DFT results

formula, space group, method, remark, result
magnesium copper phosphide MgCuP, "Pnma, #62", DFT (PBE), -, unit-cell volume (12 atoms) 179.8 Å³
indium germanide InGe, "Pm-3m, #221", DFT (PBE), -, cell volume 46.79 Å³; number of formula units Z 1
Hf2ZrSnS8, I-42m, SevenNet-0+D3(BJ) (machine-learned potential), -, unit-cell volume (Z = 2) 484.9 Å³; volume per atom 20.20 Å³
Ti3ReNi2 intermetallic, "P4/mmm, #123", MS-B86bl, -, cell volume V (6 atoms) 83.95 Å³
CsAuTe2Se, "C2/c, #15", r2SCAN meta-GGA, -, conventional cell volume (Z = 4) 757.2 Å³
TiOF2, "P4/mmm, #123", r2SCAN meta-GGA, -, unit-cell volume 55.84 Å³; number of atoms in the cell 4
calcium mercury cadmium oxide Ca14HgCdO16, "P4/mmm, #123", HSE06 hybrid DFT, -, volume of the unit cell 440.3 Å³; number of atoms in the cell 32
Ir6Ga5Al intermetallic, "Immm, #71", r2SCAN meta-GGA, -, unit cell volume 330.7 Å³; number of formula units Z 2
Sn2ClF7, P-4m2, r2SCAN+rVV10, -, conventional cell volume 666.4 Å³; number of formula units Z 4; volume per atom 16.66 Å³
Al7PAs5Sb, "R3m, #160", DFT-LDA, -, "unit cell volume (hexagonal axes, Z = 3) 957.2 Å³"
copper zinc tin sulfide Cu2ZnSnS4, "I-4, #82", SG4, -, unit cell volume (Z = 2) 309.8 Å³
Mn2GeO4, Pbam, r2SCAN+rVV10, not the ground state, unit cell volume (14 atoms) 143.2 Å³; volume per atom 10.23 Å³